Crystal  Space group  Method  Result
HfTi6Sn  Amm2  r2SCAN meta-GGA  cell volume V (Z = 2) 295.5 Å³
InGa3Al2P6  P3m1  DFT-LDA  cell volume (12 atoms) 247.5 Å³
Hf2Ti2Ru  #166  r2SCAN meta-GGA  volume of the conventional unit cell (hexagonal axes, Z = 3) 270.2 Å³; volume per atom 18.01 Å³
HfTe3  #11  DFT (PBE)  volume of the unit cell 246.3 Å³; number of formula units Z 2
FeGaSn  #64  DFT (PBE)  unit cell volume (24 atoms) 437.8 Å³
LiPbF3  P63  r2SCAN+rVV10  cell volume V (Z = 2) 122.1 Å³
MgCdHg4P4  C2/m  r2SCAN meta-GGA  unit cell volume 442.6 Å³; number of formula units Z 2
KYSSe  #160  MACE-MPA-0 (machine-learned potential)  unit cell volume (hexagonal axes, Z = 3) 335.5 Å³
CsK2CrCl8  #10  r2SCAN+U+rVV10  unit cell volume 313.1 Å³; number of formula units Z 1; volume per atom 26.09 Å³
La3Al4  #71  r2SCAN+SOC  unit cell volume 394.6 Å³; number of formula units Z 2
C9H7NS  #19  r2SCAN+rVV10  unit cell volume 748.1 Å³; number of atoms in the cell 72
DyBi2O4Br  #123  r2SCAN meta-GGA  unit cell volume (8 atoms) 139.0 Å³; volume per atom 17.38 Å³